Simulation summary

When IrNi3Si4Zr2 in P-4m2 is calculated with DFT-PBEsol, the cell volume (10 atoms) is 138.3 Å³ and the volume per atom is 13.83 Å³.
When V5W3 in Cmmm is calculated with hybrid DFT (HSE06), the cell volume V is 225.8 Å³, the number of atoms in the cell is 16 and the volume per atom is 14.11 Å³.
We ran PBE+D3(BJ) on monoclinic InSe in C2/m and found that its unit cell volume (8 atoms) is 207.3 Å³ and its volume per atom is 25.91 Å³.
We ran r2SCAN+D3(BJ) on AgH4NS4W in I-4 and found that its unit cell volume (22 atoms) is 364.4 Å³.
When ReTcZr in R3m is calculated with DFT (r2SCAN), the unit-cell volume (hexagonal axes) is 618.5 Å³ and the number of formula units Z is 12.
We ran DFT (r2SCAN) on AsGa2SbSe2 in P3m1 and found that its unit-cell volume is 170.7 Å³ and its number of atoms in the cell is 6.
We ran DFT-PBEsol on Nb4Co3Ni3Cu2 in Pm and found that its cell volume V is 150.9 Å³, its number of formula units Z is 1 and its volume per atom is 12.57 Å³.
We ran hybrid DFT (HSE06) on AsNa4PZn in R3m and found that its conventional cell volume (hexagonal axes) is 549.9 Å³, its number of atoms in the cell is 21 and its volume per atom is 26.19 Å³.
We ran DFT-PBEsol on WRu2Al in Fm-3m and found that its unit cell volume (16 atoms) is 223.7 Å³.
When Pd3Sb in I4/mmm is calculated with DFT (r2SCAN), the cell volume V (8 atoms) is 129.8 Å³.
We ran MACE-MPA-0+D3(BJ) (machine-learned potential) on CdO4SnZn in Pmc21 (remark: doubtful: it relaxed to a cell whose proportions differ from the given one's by over 8%) and found that its volume of the unit cell (Z = 2) is 169.3 Å³.
We ran r2SCAN+rVV10 on IrO7Ru2 in P21/c and found that its unit cell volume (Z = 4) is 438.4 Å³ and its volume per atom is 10.96 Å³.
We ran DFT-PBE on Ag5PdSn2 in Pm and found that its unit cell volume (8 atoms) is 152.4 Å³ and its volume per atom is 19.05 Å³.
When O3-NaCoO2 in R-3m is calculated with DFT (r2SCAN), the unit cell volume (hexagonal axes) is 111.3 Å³ and the number of atoms in the cell is 12.
When Ba2SnTe4 in P21 is calculated with r2SCAN+rVV10, the volume of the unit cell (Z = 2) is 558.9 Å³ and the volume per atom is 39.92 Å³.
We ran hybrid DFT (HSE06) on BiCu2O6P in Pnma and found that its volume of the conventional unit cell (Z = 4) is 481.2 Å³ and its volume per atom is 12.03 Å³.